Simulation summary

| Crystal | Symmetry | Theory | Result |
|---|---|---|---|
| Cd₂P₃I | C2/c | r2SCAN+SOC | undoped Seebeck coefficient (900 K) -433 μV/K |
| Sb₂Se₂S | R3m | HSE06+SOC | undoped Seebeck coefficient (a, 300 K) -434 μV/K; undoped Seebeck coefficient (a, 600 K) -180 μV/K; undoped Seebeck coefficient (a, 900 K) -112 μV/K; undoped Seebeck coefficient (c, 600 K) 377 μV/K; undoped Seebeck coefficient (c, 900 K) 372 μV/K |
| chalcopyrite-ordered GaInAs₂ | - | HSE06+SOC | undoped Seebeck coefficient (600 K) -515 μV/K; undoped Seebeck coefficient (900 K) -331 μV/K |
| Ni₄Ti₂ZrAs₄ | Pm | HSE06+SOC | undoped Seebeck coefficient (best conducting, 300 K) 20 μV/K; undoped Seebeck coefficient (best conducting, 600 K) 35 μV/K; undoped Seebeck coefficient (best conducting, 900 K) 46 μV/K; undoped Seebeck coefficient (second, 300 K) -20 μV/K; undoped Seebeck coefficient (second, 600 K) -35 μV/K; undoped Seebeck coefficient (second, 900 K) -47 μV/K |